r2SCAN predicts that the (0 4 1) facet of BaCuZn2 in Cmcm, #63 has a surface energy of 0.74 J/m². HSE06 gives the (100) surface of Ta9Nb2 in C2/m (7.7 Å film) a computed band gap of 0.00 eV. r2SCAN+rVV10 gives Cu2Se in C2/m, #12 an interband ε2 (0.5 eV) of 3.9, an interband ε2 (0.75 eV) of 3.8, an interband ε2 (1 eV) of 4.1, an interband ε2 (1.25 eV) of 5.6, an interband ε2 (1.5 eV) of 9.6 and an interband ε2 (2 eV) of 16. RPA gives A15 Nb3Sn (geometry: r2SCAN) a cohesive energy of 6.31 eV per atom. r2SCAN predicts that Sc4Hf3ZrN8 in R-3m, #166 has an interband ε2 (0.5 eV) of 1.8, an interband ε2 (0.75 eV) of 1.6, an interband ε2 (1 eV) of 1.5, an interband ε2 (1.25 eV) of 0.97, an interband ε2 (1.5 eV) of 0.64 and an interband ε2 (2 eV) of 0.29. r2SCAN gives MgTiCu4 in P4/mmm a plasma frequency of 3.76 eV, a rms Fermi velocity of 4.10 ×10⁵ m/s, a resistivity times mean free path of 15.3 ×10⁻¹⁶ Ω m², a lowest plasma frequency of 2.36 eV, a highest plasma frequency of 4.30 eV and a resistivity times mean free path along best axis of 11.9 ×10⁻¹⁶ Ω m². r2SCAN gives SrCaMg6 in Amm2 (remark: elastically unstable) a density of 1.99 g/cm³. r2SCAN+rVV10 predicts that amorphous Si62N38 at 2.332 g/cm³ (remark: a learned potential made the glass) has a harmonic heat capacity (100 K) of 0.221 J/(g K), a harmonic heat capacity (150 K) of 0.388 J/(g K), a harmonic heat capacity (200 K) of 0.527 J/(g K), a harmonic heat capacity (250 K) of 0.638 J/(g K), a harmonic heat capacity (300 K) of 0.725 J/(g K) and a harmonic heat capacity (400 K) of 0.845 J/(g K). r2SCAN predicts that TaNbO4 in I4_1md, #109 has a bulk over shear modulus of 2.96, a longitudinal sound speed of 6.96 km/s, a transverse sound speed of 3.36 km/s, a mean sound speed of 3.78 km/s, a Debye temperature of 494 K and a minimum lattice thermal conductivity of 1.5 W/(m K). r2SCAN+rVV10 predicts that In2NpBr4Cl2 in C2/m, #12 has an energy above hull of 118 meV/atom, a cohesive energy of 3.48 eV/atom, a density of 4.88 g/cm³ and a formation energy with spin-orbit coupling of -1.369 eV/atom. LDA gives MoS2 in R-3m, #166 a density of states within about 0.4 eV of the Fermi level of 0.460 states/eV per atom. r2SCAN+rVV10 predicts that Ba3FeS5 in Pnma, #62 (T = 300 K) (remark: metallic, and in good metals electrons carry most of the heat; the lattice part leaves out scattering by electrons, so may be too high) has a lattice thermal conductivity of 0.60 W/(m K), an isotopically pure lattice thermal conductivity of 0.61 W/(m K), a lattice thermal conductivity in 100 nm grains of 0.54 W/(m K), a lattice thermal diffusivity of 0.41 mm²/s, an isochoric heat capacity of 1.46 MJ/(m³ K) and a heat capacity weighted anharmonic linewidth percent of frequency of 4.7.